{"compound": "skutterudite LaRu4Sb12(211) surface", "system": "terminated by Sb over LaRu (out of LaRu2) and Sb and, on the other side, terminated by Ru (out of LaRu2) over Sb", "method": "DFT (r2SCAN)", "mean surface energy [J/m²]": 1.16, "mean tensile surface stress averaged over directions [N/m]": 0.3}
{"compound": "TiTa5C4(001) surface", "space_group": "C2/m, #12", "system": "terminated by Ta over Ta and C and, on the other side, terminated by Ta over C and Ta", "method": "DFT (r2SCAN)", "mean surface energy [J/m²]": 3.26, "mean tensile surface stress averaged over directions [N/m]": 1.8}